La2TiPt3Si4 (space group P-4m2, No. 115)
functional: r²SCAN
ρ × λ (worst axis): 171 ×10⁻¹⁶ Ω m²

AlP (110)/Ta2O5 (100) heterointerface
functional: r2SCAN+rVV10 with HSE06 band edges
valence-band offset (AlP minus Ta2O5): 2.30 eV
conduction-band offset (AlP minus Ta2O5): -0.12 eV